formula & symmetry & system & method & result \\
\hline
La3Sb4Y & Cmmm & - & r2SCAN+rVV10 & E_above_hull 12 meV atom⁻¹; cohesive energy 5.01 eV atom⁻¹; density of states at the Fermi level 0.09 per eV per atom; band value of the electronic specific heat coefficient 1.68 mJ/(mol K²); D_calc 6.15 g cm⁻³; DFT+SOC formation energy -1.483 eV atom⁻¹ \\
AuInZn & F-43m & - & DFT-r2SCAN & E_above_hull 28 meV atom⁻¹; cohesive energy 2.66 eV atom⁻¹; density of states at the Fermi level 0.33 per eV per atom; band value of the electronic specific heat coefficient 2.37 mJ/(mol K²); D_calc 10.02 g cm⁻³; DFT+SOC formation energy -0.245 eV atom⁻¹ \\
Sc3Co4As4 & Immm & - & DFT-r2SCAN & E_above_hull 103 meV atom⁻¹; cohesive energy 4.66 eV atom⁻¹; density of states at the Fermi level 0.29 per eV per atom; band value of the electronic specific heat coefficient 7.5 mJ/(mol K²); D_calc 6.92 g cm⁻³ \\
Al2GaMgPd4 & R-3m & - & DFT-r2SCAN & E_above_hull 29 meV atom⁻¹; cohesive energy 4.31 eV atom⁻¹; density of states at the Fermi level 0.30 per eV per atom; band value of the electronic specific heat coefficient 5.60 mJ/(mol K²); D_calc 8.17 g cm⁻³ \\
Pd5Ti3 & P4/mmm & +1.5% biaxial strain in the (001) plane & PBEsol+DMFT & electronic heat capacity coefficient 13.160 mJ/(mol K²) \\
Ru2TaZr & Fm-3m & - & DFT-r2SCAN & E_above_hull 57 meV atom⁻¹; cohesive energy 7.08 eV atom⁻¹; density of states at the Fermi level 0.74 per eV per atom; band value of the electronic specific heat coefficient 6.96 mJ/(mol K²); D_calc 11.98 g cm⁻³; DFT+SOC formation energy -0.523 eV atom⁻¹ \\
Y3Pd2In4 & P-6 & - & DFT-r2SCAN & E_above_hull 0.0 meV atom⁻¹; cohesive energy 4.17 eV atom⁻¹; density of states at the Fermi level 0.37 per eV per atom; band value of the electronic specific heat coefficient 7.83 mJ/(mol K²); D_calc 7.58 g cm⁻³ \\
Pd3Ni3Cd2 & Pmmm & - & PBEsol+DMFT & electronic heat capacity coefficient 129.20 mJ/(mol K²) \\
AgMg4Y & Pmma & - & DFT-r2SCAN & E_above_hull 23 meV atom⁻¹; cohesive energy 2.44 eV atom⁻¹; density of states at the Fermi level 0.49 per eV per atom; band value of the electronic specific heat coefficient 6.84 mJ/(mol K²); D_calc 3.50 g cm⁻³ \\
Co3CuNi2Pt6 & C2/m & - & PBEsol+DMFT & electronic heat capacity coefficient 260.6 mJ/(mol K²) \\
HoCoGe & Pnma & - & DFT-r2SCAN & E_above_hull 10 meV atom⁻¹; density of states at the Fermi level 0.84 per eV per atom; band value of the electronic specific heat coefficient 5.91 mJ/(mol K²); D_calc 9.46 g cm⁻³; net non-4f magnetic moment 0.00 μB per formula unit \\
FeIr2Rh & I-4m2 & at 4 GPa & PBEsol+DMFT & electronic heat capacity coefficient 34.744 mJ/(mol K²) \\
ordered W2.5Mo0.5Al & P-4m2 & - & DFT-r2SCAN & E_above_hull 23 meV atom⁻¹; cohesive energy 6.69 eV atom⁻¹; density of states at the Fermi level 0.41 per eV per atom; band value of the electronic specific heat coefficient 3.84 mJ/(mol K²); D_calc 14.48 g cm⁻³; DFT+SOC formation energy -0.094 eV atom⁻¹ \\
NiO6OsPb & P312 & - & r2SCAN+U & E_above_hull 34 meV atom⁻¹; density of states at the Fermi level 0.08 per eV per atom; band value of the electronic specific heat coefficient 1.62 mJ/(mol K²); D_calc 7.80 g cm⁻³; DFT+SOC formation energy -1.137 eV atom⁻¹ \\
ordered In0.75Al0.25Sb & P-43m & - & r2SCAN+rVV10 & mean atomic volume Vat (T = 300 K) 33.37 A^3/atom; mass density at room temperature 5.34 g cm⁻³; static bulk modulus 49 GPa; 0 K bulk modulus 48 GPa; 300 K bulk modulus 48 GPa; heat capacity Cp at room temperature 47.8 J/(mol K) \\
AlCaNi & Pbcm & - & DFT-r2SCAN & E_above_hull 66 meV atom⁻¹; cohesive energy 3.83 eV atom⁻¹; density of states at the Fermi level 0.43 per eV per atom; band value of the electronic specific heat coefficient 3.06 mJ/(mol K²); D_calc 3.65 g cm⁻³ \\